First-principles data

At the GGA-PBEsol level, monoclinic intermetallic VZnCd₂Sn₃ (space group C2/m, No. 12) (remark: not the ground state) shows a unit-cell volume of 306.9 Å³ and a number of atoms in the cell of 14. According to RPBE, antiperovskite Co₃GaN has a unit cell volume (Z = 1) of 54.77 Å³. According to GGA-PBEsol, tetragonal iron cobalt silicide Fe₃Co₄Si (space group I4/mmm, No. 139) has a volume of the unit cell of 172.3 Å³ and a number of atoms in the cell of 16. According to GGA-PBEsol, tetragonal beryllium mercury zinc sulfide Be₂Hg₂ZnS₅ (space group I4̄m2, No. 119) has a volume of the unit cell (20 atoms) of 382.9 Å³. At the PET-MAD-S 1.6 (machine-learned potential) level, monoclinic rubidium barium cadmium sulfide Rb₂BaCd₂S₄ (space group C2/m, No. 12) shows a unit cell volume of 560.6 Å³ and a number of formula units Z of 2. At the rev-vdW-DF2 level, NaCl-type tin selenide shows a cell volume V (8 atoms) of 218.8 Å³. At the MACE-MPA-0 (machine-learned potential) level, rhombohedral Bi3 Ca1 Fe3 O12 Ti1 (space group R3, No. 146) shows a unit cell volume (hexagonal axes, 60 atoms) of 768.1 Å³. According to r²SCAN0, rhombohedral cesium hexafluoroniobate (CsNbF₆) (space group R3̄, No. 148) has a unit cell volume (hexagonal axes, Z = 3) of 432.5 Å³. According to r²SCAN+rVV10, Hg2OS (space group P3) has a cell volume V of 363.8 Å³ and a number of formula units Z of 4. At the r²SCAN level, cubic potassium silver plutonium oxide K₄AgPu₃O₁₂ (space group Im3̄m, No. 229) shows a conventional cell volume of 622.4 Å³ and a number of formula units Z of 2. At the HSEsol level, tetragonal calcium beryllium carbide CaBeC (space group P4/nmm, No. 129) shows a unit cell volume of 84.84 Å³ and a number of atoms in the cell of 6. At the r²SCAN level, orthorhombic intermetallic Zr₂Be₂Zn (space group Cmmm, No. 65) shows a cell volume of 154.6 Å³ and a number of atoms in the cell of 10.